Q: What does TM give for rhombohedral Cd<sub>5</sub>S<sub>2</sub>Se<sub>2</sub>Te (R3m, No. 160)?
A: The unit cell volume (hexagonal axes) is 846.0 Å³, the number of formula units Z is 3 and the volume per atom is 28.20 Å³.

Q: What does rev-vdW-DF2 give for marcasite-type OsTe<sub>2</sub>?
A: The volume of the conventional unit cell is 140.3 Å³, the number of formula units Z is 2 and the volume per atom is 23.38 Å³.

Task: estimate the PBEsol result for VPd3 (Pm-3m).
Answer: unit cell volume 56.51 Å³, number of atoms in the cell 4 and volume per atom 14.13 Å³

Q: What does r2SCAN give for orthorhombic BiInTe (Pnma, No. 62)?
A: The conventional cell volume is 433.9 Å³ and the number of formula units Z is 4.

Task: estimate the r2SCAN+D3(BJ) result for orthorhombic SnH<sub>3</sub>BrClF (Pnma, No. 62).
Answer: unit cell volume (28 atoms) 593.7 Å³

Task: estimate the r2SCAN result for orthorhombic Y<sub>3</sub>Au<sub>4</sub>Ge<sub>2</sub>Si<sub>2</sub> (Immm, No. 71).
Answer: volume of the unit cell 427.5 Å³, number of formula units Z 2 and volume per atom 19.43 Å³

Q: What does SevenNet-0 (machine-learned potential) give for tetragonal PbI<sub>2</sub> (P4<sub>2</sub>/mnm, No. 136)?
A: The unit cell volume is 290.3 Å³ and the number of formula units Z is 2.

Task: estimate the MACE-MPA-0 (machine-learned potential) result for rhombohedral InGa<sub>2</sub>AlS<sub>6</sub> (R3, No. 146).
Answer: unit cell volume (hexagonal axes) 585.6 Å³ and number of atoms in the cell 30